Calculated properties

compound	symmetry	case	method	calculated E_g (direct) [eV]
Ga2Al6N6AsP	Cm	+3% uniaxial strain along [100], other dimensions held	HSE	0.208